First-principles data

Formula, Symmetry, System, Functional, Remark, Result
Cu2CdSnSe3S, No. 8, "S vacancy defect (Vac_S), in the growth that favours it most", r2SCAN with HSE06 band edges, further charges may be stable, formation energy at the VBM for charge state 0 1.08 eV
3R-tungsten diselenide, -, "Ta dopant on a W site (Ta_W), in the growth that favours it most", r2SCAN+rVV10 with HSE06 band edges, -, formation energy at the VBM for charge state 0 0.17 eV; formation energy at the VBM for charge state -1 0.27 eV